With r²SCAN, we obtain for Tm2S3 (R-3c) a G of 32.8 GPa, a Young modulus of 86.7 GPa, a Poisson's coefficient ν of 0.32, a density ρ of 5.97 g cm⁻³, an incompressibility K of 82.1 GPa and a universal anisotropy index (5G_V/G_R + K_V/K_R − 6) of 0.16. Experiment gives Tm2S3 (Ho2S3 type, P21/m) a density of 6.27 g/cm³.
With r²SCAN, we obtain for LaIrIn4 (No. 51) a La 5d projected DOS at the Fermi level (states/eV per La atom) of 0.52, a La 4f projected DOS at the Fermi level (states/eV per La atom) of 0.10, an Ir 5d projected DOS at the Fermi level (states/eV per Ir atom) of 0.21, an In 5s projected DOS at the Fermi level (states/eV per In atom) of 0.053 and an In 5p projected DOS at the Fermi level (states/eV per In atom) of 0.11.
With r²SCAN, we obtain for YFeCoB2 (No. 119) a magnetic moment per atom of 0.00 μ_B/atom.
With r2SCAN+rVV10 with HSE06 band edges, we obtain for a ScAlN2 (100) [wurtzite (11-20)]/yttrium phosphate (110) stack a valence band offset ΔE_v (positive if lower in YPO4) of 2.25 eV and a conduction band offset ΔE_c (positive if lower in YPO4) of -1.41 eV.
Calculations on K5LiBr6 (No. 12) with r2SCAN+rVV10 yield a ΔE_f of -1.91 eV per atom.
With r2SCAN+rVV10 with HSE06 band edges, we obtain for a hexagonal cadmium sulfide (10-10)/lutetium phosphate (100) stack a valence band offset ΔE_v (positive if lower in LuPO4) of 2.86 eV and a conduction band offset ΔE_c (positive if lower in LuPO4) of -3.24 eV.
With r2SCAN+rVV10 with HSE06 band edges, we obtain for an indium antimonide (100)/Ba2ZnN2 (001) stack a valence band offset ΔE_v (positive if lower in Ba2ZnN2) of 0.32 eV and a conduction band offset ΔE_c (positive if lower in Ba2ZnN2) of -0.78 eV.
With HSE, we obtain for the V5Al2(100) surface (No. 12) (13.7 Å thick) (remark: doubtful: it includes the strain energy of another functional's geometry) a specific surface energy of 2.63 J m⁻².